Calculations on orthorhombic CaMg$_{4}$Ir (Pmma) with r2SCAN meta-GGA (remark: metallic, and in good metals electrons carry most of the heat) yield a bulk over shear modulus of 1.78, a longitudinal sound speed of 4.46 km/s, a transverse sound speed of 2.53 km/s, a mean sound speed of 2.81 km/s, a Debye temperature of 294 K and a minimum lattice thermal conductivity of 0.65 W/(m K).

Calculations on CaMgSi$_{2}$O$_{6}$ diopside with r2SCAN meta-GGA yield a hole self-trapping energy of 0.909 eV and a depth of the self-trapped hole's level of 2.25 eV.

Calculations on monoclinic CuC$_{2}$H$_{3}$PO$_{3}$·H$_{2}$O (P2$_{1}$/c) with r2SCAN+U+rVV10 (remark: the magnetic order is undecided) yield a net magnetic moment of 0.00 μB per atom.

Calculations on Mo$_\text{i}$ in rhombohedral Y$_{6}$MoO$_{12}$ (R-3) with r2SCAN with HSE06 band edges (remark: further charges may be stable) yield a zero phonon line (electron capture at charge +6) of 1.87 eV and a mean phonon energy (electron capture at charge +6) of 60 meV.

With r2SCAN meta-GGA, we obtain for tetragonal V$_{5}$Ni$_{4}$Pt (P4/mmm) a log moment slope with log volume of 6.48 and a hydrostatic bulk modulus of 203 GPa.

Calculations on tetragonal Pt$_{2}$ZnAl (I4/mmm) with r2SCAN meta-GGA yield a field gradient Vzz (Zn) of -2.10 ×10²¹ V/m², a field gradient's asymmetry (Zn) of 0.00, a quadrupole coupling size (Zn) of 6.21 MHz, a highest NQR line (Zn) of 1.86 MHz, a field gradient Vzz (Al) of -0.95 ×10²¹ V/m² and a field gradient's asymmetry (Al) of 0.00.

Calculations on monoclinic Cs$_{3}$La$_{2}$TbTe$_{6}$ (C2/m) with r2SCAN+rVV10 shifted to the HSE06 gap yield a refractive index at 589 nm (perpendicular to the ab plane) of 2.57, a refractive index at 589 nm (along b) of 2.77 and a refractive index at 589 nm (along a) of 2.77.

With r2SCAN meta-GGA, we obtain for Sc4MnPt5 (P4/mmm) a reflectance (450 nm) of 26 %, a reflectance (550 nm) of 53 %, a reflectance (633 nm) of 63 % and a reflectance (650 nm) of 64 %.

With r2SCAN shifted to the HSE06 gap, we obtain for monoclinic NaHS$_{3}$ (P2$_{1}$) a refractive index at long wavelengths of 2.11, an electronic permittivity of 4.45, a refractive index at 589 nm of 2.22, a birefringence at long wavelengths of 0.247, a birefringence at 589 nm of 0.311 and a Abbe number of 12.

With r2SCAN+rVV10, we obtain for tetragonal La$_{4}$GeS$_{3}$ (I4/mmm) a mean surface energy of the equilibrium shape of 0.83 J/m², a flatness of the equilibrium shape of 1, an elongation of the equilibrium shape of 1.04 and a formation energy of a 5 nm particle of -1.939 eV per atom.

With r2SCAN meta-GGA, we obtain for tetragonal Y$_{2}$Nb$_{2}$GeSi (P4mm) (remark: metallic, and in good metals electrons carry most of the heat) a bulk over shear modulus of 1.92, a longitudinal sound speed of 5.44 km/s, a transverse sound speed of 3.02 km/s, a mean sound speed of 3.36 km/s, a Debye temperature of 362 K and a minimum lattice thermal conductivity of 0.84 W/(m K).

Calculations on cubic TiV$_{2}$Au (F-43m) (using the TiV$_{2}$Ir cell parameters) with DFT (PBEsol) yield a density of states within about 0.2 eV of the Fermi level of 1.179 states/eV per atom, a mean Fermi velocity of 2.348 10⁵ m/s, a Drude plasma energy (mean over directions) of 3.886 eV and a resistivity times mean free path, ρλ (mean over directions) of 8.603 10⁻¹⁶ Ω m².

Calculations on monoclinic Gd$_{2}$HgO$_{4}$ (C2/m) with r2SCAN meta-GGA yield a density of 8.87 g/cm³, an energy above competing phases of -37 meV/atom and a cohesive energy of 5.65 eV/atom.

With HSE06 hybrid DFT, we obtain for monoclinic Sr$_{3}$CaN$_{2}$Cl$_{2}$ (Cm) a calculated least direct gap of 3.02 eV and a calculated band gap with spin-orbit coupling of 3.01 eV.

Calculations on orthorhombic Cs$_{2}$CaS$_{2}$ (Ibam) with DFT-LDA yield a hole mass (harmonic mean over directions) of 0.991 m_e.

Calculations on orthorhombic Ag$_{2}$PdBr$_{4}$ (Cmce) with r2SCAN+rVV10 yield a nearest neighbours (Pd–Br) of 2.46 Å and a nearest neighbours (Ag–Br) of 2.74 Å.

Calculations on rhombohedral Zr$_{3}$TaC$_{2}$N$_{2}$ (R-3m) with r2SCAN meta-GGA yield a nearest neighbours (Ta–C) of 2.25 Å, a nearest neighbours (Zr–N) of 2.28 Å and a nearest neighbours (Zr–C) of 2.30 Å.

With r2SCAN meta-GGA, we obtain for Hf2Nb2C3 (C2/m) an interband ε2 (3 eV) of 15 and an interband ε2 (5 eV) of 10.

With r2SCAN+U+rVV10, we obtain for the (100) face of monoclinic FeO(ClO$_{4}$) (C2/c) a surface ionization energy of 7.66 eV.

Calculations on orthorhombic Ca$_{2}$BiTaO$_{6}$ (Cmc2$_{1}$) with r2SCAN meta-GGA yield an electron density of states mass of 2.6 m_e, an effective density of conduction states at 300 K of 1.1e+20 per cm³, a distance to the next conduction band of 0.56 eV, a hole mass of 4.8 m_e, a hole density of states mass of 6.6 m_e and an effective density of valence states at 300 K of 4.2e+20 per cm³.

Calculations on rhombohedral Cs$_{8}$I$_{5}$Br$_{3}$ (R-3m) with r2SCAN+rVV10 yield a calculated least direct gap with spin-orbit coupling of 4.13 eV.

With PET-MAD-S 1.6 (machine-learned potential), we obtain for trigonal K$_{2}$CdSnBi$_{2}$ (P3m1) a lowest optical phonon at the zone centre (negative if imaginary) of 23.28 cm⁻¹.

Calculations on holes in HfSnO3 (R-3) with HSE06+SOC yield a Seebeck coefficient at 300 K (doping 1e+18 per cm³) of 410 μV/K, a Seebeck coefficient at 300 K (doping 1e+19 per cm³) of 219 μV/K and a Seebeck coefficient at 300 K (doping 1e+20 per cm³) of 72 μV/K.

Calculations on hexagonal Ru$_{3}$Ir (P6$_{3}$/mmc) with r2SCAN meta-GGA yield a field gradient Vzz (Ru) of -0.64 ×10²¹ V/m², a quadrupole coupling size (Ru) of 7.17 MHz and a highest NQR line (Ru) of 2.07 MHz.